| Compound | Symmetry | Method | Result |
|---|---|---|---|
| Mg2UMoO6 | R3 | r2SCAN+U | per-atom electron population of the occupied O(2p) states 5.0; barycentre of the filled part of the O 2p band referenced to the valence band edge Ev -3.49 eV |
| tetragonal ordered Hf0.75Ti0.25Ir3 | P4/mmm | r2SCAN meta-GGA | per-atom electron population of the occupied Hf(5d) states 3.1; normalized first moment of the occupied Hf 5d projected density of states about EF -3.33 eV; per-atom electron population of the occupied Ti(3d) states 2.8; normalized first moment of the occupied Ti 3d projected density of states about EF -2.52 eV; per-atom electron population of the occupied Ir(5d) states 7.9; normalized first moment of the occupied Ir 5d projected density of states about EF -3.11 eV |